crystal & space group & method & remark & result \\
\hline
Y3Te2Se2 & C2/m & r2SCAN+rVV10 & - & elastic constant (C46) -2.6 GPa \\
C14H8N6O4Pb & P21212 & r2SCAN+rVV10 & - & elastic constant (C44) 2.1 GPa; elastic constant (C55) 5.8 GPa; elastic constant (C66) 31.7 GPa \\
HfZr2NiPt2Al3 & Amm2 & DFT-r2SCAN & - & elastic constant (C11) 216 GPa; elastic constant (C12) 136 GPa; elastic constant (C13) 131 GPa; elastic constant (C22) 265 GPa; elastic constant (C23) 96.4 GPa; elastic constant (C33) 267 GPa \\
V2WCr & Immm & DFT-r2SCAN & - & elastic constant (C11) 387 GPa; elastic constant (C12) 176 GPa; elastic constant (C13) 181 GPa; elastic constant (C22) 314 GPa; elastic constant (C23) 233 GPa; elastic constant (C33) 326 GPa \\
ordered In0.5Ga1.5O3 & Cm & DFT-r2SCAN & - & elastic constant (C46) 10.6 GPa \\
C15H13Br2MnN3 & P-1 & r2SCAN+rVV10 & - & elastic constant (C11) 21.2 GPa; elastic constant (C12) 10.3 GPa; elastic constant (C13) 9.7 GPa; elastic constant (C22) 21.0 GPa; elastic constant (C23) 10.5 GPa; elastic constant (C33) 22.0 GPa \\
Ti5Si3O & P63/mcm & DFT-r2SCAN & - & elastic constant (C11) 355 GPa; elastic constant (C12) 107 GPa; elastic constant (C13) 81.0 GPa; elastic constant (C33) 317 GPa; elastic constant (C44) 126 GPa \\
HgBeS2 & Cm & DFT-r2SCAN & - & elastic constant (C44) 39.6 GPa; elastic constant (C55) 33.2 GPa; elastic constant (C66) 23.6 GPa; elastic constant (C15) 0.5 GPa; elastic constant (C25) 5.9 GPa; elastic constant (C35) -12.0 GPa \\
C7H8Cl3N4ORe & P-1 & r2SCAN+rVV10 & - & elastic constant (C45) 3.4 GPa; elastic constant (C46) 1.2 GPa; elastic constant (C56) 1.0 GPa \\
Bi3SnS6 & P21/m & r2SCAN+rVV10 & elastically unstable & elastic constant (C44) -0.6 GPa; elastic constant (C55) 19.9 GPa; elastic constant (C66) 16.6 GPa; elastic constant (C15) 6.3 GPa; elastic constant (C25) 4.6 GPa; elastic constant (C35) -1.4 GPa \\
ZrVO4F & C2/m & DFT-r2SCAN & - & elastic constant (C46) 6.1 GPa \\
Ni(IO3)2·2H2O & Pbca & r2SCAN+rVV10 & - & elastic constant (C11) 35.3 GPa; elastic constant (C12) 21.3 GPa; elastic constant (C13) 17.3 GPa; elastic constant (C22) 55.5 GPa; elastic constant (C23) 22.2 GPa; elastic constant (C33) 54.3 GPa \\
Y8PtAs3Te4 & R-3m & r2SCAN+rVV10 & - & elastic constant (C11) 128 GPa; elastic constant (C12) 38.4 GPa; elastic constant (C13) 48.7 GPa; elastic constant (C33) 110 GPa; elastic constant (C44) 54.3 GPa; elastic constant (C14) -18.9 GPa \\
PbC12N4H10Cl2 & P-1 & r2SCAN+rVV10 & - & elastic constant (C11) 13.9 GPa; elastic constant (C12) 5.9 GPa; elastic constant (C13) 5.0 GPa; elastic constant (C22) 50.6 GPa; elastic constant (C23) 22.3 GPa; elastic constant (C33) 17.4 GPa \\
Ni7Ge4 & Imm2 & DFT-r2SCAN & - & elastic constant (C44) 45.7 GPa; elastic constant (C55) 61.7 GPa; elastic constant (C66) 45.4 GPa \\
BaRuOF4 & Pbcm & DFT-r2SCAN & - & elastic constant (C11) 54.5 GPa; elastic constant (C12) 43.5 GPa; elastic constant (C13) 46.1 GPa; elastic constant (C22) 133 GPa; elastic constant (C23) 55.3 GPa; elastic constant (C33) 148 GPa \\
Cr2AsN & Pmmn & DFT-r2SCAN & - & elastic constant (C44) 134 GPa; elastic constant (C55) 103 GPa; elastic constant (C66) 106 GPa \\
alluaudite-type Na2Fe3(PO4)3 & - & r2SCAN+U & - & elastic constant (C46) 2.3 GPa \\
BaIr3Zn2 & P6/mmm & DFT-r2SCAN & - & elastic constant (C11) 192 GPa; elastic constant (C12) 152 GPa; elastic constant (C13) 103 GPa; elastic constant (C33) 248 GPa; elastic constant (C44) 63.2 GPa \\
Sr2CaInN & P4/mmm & r2SCAN+rVV10 & - & elastic constant (C11) 82.1 GPa; elastic constant (C12) 22.2 GPa; elastic constant (C13) 26.9 GPa; elastic constant (C33) 96.6 GPa; elastic constant (C44) 38.4 GPa; elastic constant (C66) 24.2 GPa \\
Y2FeCoGe2C & Cm & DFT-r2SCAN & - & elastic constant (C44) 94.6 GPa; elastic constant (C55) 59.2 GPa; elastic constant (C66) 64.8 GPa; elastic constant (C15) 6.7 GPa; elastic constant (C25) 9.5 GPa; elastic constant (C35) -24.2 GPa \\
V2Co4Ni3 & C2/m & DFT-r2SCAN & - & elastic constant (C44) 149 GPa; elastic constant (C55) 79.1 GPa; elastic constant (C66) 152 GPa; elastic constant (C15) 54.3 GPa; elastic constant (C25) -5.2 GPa; elastic constant (C35) -44.9 GPa \\
FeNiP4 & P2/m & DFT-r2SCAN & - & elastic constant (C46) 0.4 GPa \\
B1 calcium monosulfide & - & DFT-r2SCAN & - & elastic constant (C11) 136 GPa; elastic constant (C12) 24.0 GPa; elastic constant (C44) 36.3 GPa \\
Pd4Zn3In2 & C2/m & DFT-r2SCAN & - & elastic constant (C55) 35.5 GPa; elastic constant (C66) 61.3 GPa; elastic constant (C15) 19.7 GPa \\
Ca3Mg2Fe(CO3)6 & P-1 & r2SCAN+U & - & elastic constant (C45) 8.1 GPa; elastic constant (C46) 5.2 GPa; elastic constant (C56) 23.6 GPa \\
Mg4RhPd & P4/mmm & DFT-r2SCAN & - & elastic constant (C11) 130 GPa; elastic constant (C12) 60.2 GPa; elastic constant (C13) 53.2 GPa; elastic constant (C33) 68.0 GPa; elastic constant (C44) 62.7 GPa; elastic constant (C66) 55.9 GPa \\
Y3Pd2Cu & P21/m & DFT-r2SCAN & - & elastic constant (C44) 29.9 GPa; elastic constant (C55) 23.3 GPa; elastic constant (C66) 35.0 GPa; elastic constant (C15) -0.8 GPa; elastic constant (C25) 1.0 GPa; elastic constant (C35) 1.5 GPa \\
CaNi3(P2O7)2 & P21/c & r2SCAN+U & - & elastic constant (C44) 68.1 GPa; elastic constant (C55) 60.4 GPa; elastic constant (C66) 63.2 GPa; elastic constant (C15) -5.8 GPa; elastic constant (C25) 2.0 GPa; elastic constant (C35) 12.0 GPa \\
Sr2PdCuP2 & P-6m2 & DFT-r2SCAN & - & elastic constant (C11) 160 GPa; elastic constant (C12) 66.6 GPa; elastic constant (C13) 35.0 GPa; elastic constant (C33) 114 GPa; elastic constant (C44) 38.1 GPa \\
silver bismuth sulphide (AgBiS2) & R-3m & r2SCAN+rVV10 & elastically unstable & elastic constant (C11) 57.7 GPa; elastic constant (C12) 29.8 GPa; elastic constant (C13) 49.3 GPa; elastic constant (C33) 158 GPa; elastic constant (C44) -2.1 GPa; elastic constant (C14) 2.5 GPa \\
AgCu3Mn4O12 & Im-3 & r2SCAN+U & - & elastic constant (C11) 342 GPa; elastic constant (C12) 141 GPa; elastic constant (C44) 97.9 GPa \\